compound, space group, case, functional, result
cotunnite tantalum oxide nitride (010), -, -, DFT (r2SCAN), surface ionization potential (IP) 6.6 eV
lead cadmium telluride Pb3Cd2Te5, "C2/m, No. 12", "(100) face, 19.2 Å slab", DFT (PBE), surface ionization potential (IP) 4.8 eV
carbon (C), -, "substitutional oxygen impurity (OC) in a sheet, sublattice concentration 1/32", DFT-LDA, ionization potential (IP) 4.3 eV
yttrium scandium indium nitride YSc2In2N5, "Immm, No. 71", "(010) face, 4.7 Å slab", DFT (PBEsol), surface ionization potential (IP) 4.0 eV
BeB2C2 (100), "Pmmn, No. 59", -, r2SCAN+rVV10, surface ionization potential (IP) 3.7 eV
GaS, -, sheet, DFT (PBE), ionization potential (IP) 6.3 eV
AlBN2 (010), "Cm, No. 8", 4.1 Å slab, DFT (PBEsol), surface ionization potential (IP) 4.9 eV
half-Heusler PtTiGe (110), "F-43m, No. 216", 10.5 Å slab, DFT (r2SCAN), surface ionization potential (IP) 4.4 eV